Q: What does DFT (r2SCAN) give for Al$_{4}$Ti$_{2}$Zr [I4/mmm, No. 139]?
A: The size of the Ti NMR quadrupolar coupling C$_{Q}$ is 18.4 MHz, the highest zero-field quadrupole resonance frequency of the Ti nuclei is 3.93 MHz, the principal EFG component V$_{zz}$ at the Al site is -2.34 ×10²¹ V/m², the electric field gradient asymmetry η at the aluminum nucleus is 0.14, the size of the Al NMR quadrupolar coupling C$_{Q}$ is 8.31 MHz and the highest zero-field quadrupole resonance frequency of the Al nuclei is 2.48 MHz.

Q: What does DFT (r2SCAN) give for AgCuF$_{6}$Fr$_{2}$ [I4/mmm, No. 139]?
A: The size of the Cu NMR quadrupolar coupling C$_{Q}$ is 1.24 MHz and the highest zero-field quadrupole resonance frequency of the Cu nuclei is 0.622 MHz.